Computed values

Within r2SCAN, BaSi₂B₂O₈ [Pnma] is found to have a unit cell volume (Z = 4) of 607.4 Å³. Within MACE-MPA-0 (machine-learned potential), Al₂PtPd [P4/mmm] is found to have a unit cell volume of 57.84 Å³ and a number of atoms in the cell of 4. TiAu₃Zn₃ [R3̄] was studied in PBEsol, where its unit cell volume (hexagonal axes) equals 690.9 Å³, its number of atoms in the cell equals 42 and its volume per atom equals 16.45 Å³. BaPbZrSnO₆ [Pmm2] was studied in PBE, where its unit cell volume equals 148.6 Å³, its number of atoms in the cell equals 10 and its volume per atom equals 14.86 Å³. Hf₂AsP [P6₃/mmc] was studied in PBEsol, where its unit cell volume equals 146.1 Å³, its number of formula units Z equals 2 and its volume per atom equals 18.26 Å³. Hf₃ZrO₈ [P4̄m2] was studied in PET-OMat-S (machine-learned potential), where its unit cell volume equals 135.9 Å³, its number of formula units Z equals 1 and its volume per atom equals 11.32 Å³. VPd₇ [I4/mmm] was studied in PBEsol, where its unit cell volume (Z = 2) equals 228.5 Å³ and its volume per atom equals 14.28 Å³. Within r2SCAN, LiAuP2 [Cm] is found to have a unit cell volume of 156.2 Å³ and a number of atoms in the cell of 8. Ba4SeS2Te [Pmmm] was studied in r2SCAN+D3(BJ)-ATM, where its unit cell volume equals 291.2 Å³ and its number of formula units Z equals 1. Rh₄NiAuZn₆ [I4/mmm] was studied in MACE-MPA-0 (machine-learned potential), where its unit cell volume (24 atoms) equals 334.6 Å³. Within PBEsol, Zn3S2Te [P3m1] is found to have a unit cell volume (6 atoms) of 131.6 Å³. Within PBEsol, In2BiF [P4/nmm] is found to have a unit cell volume (8 atoms) of 198.5 Å³.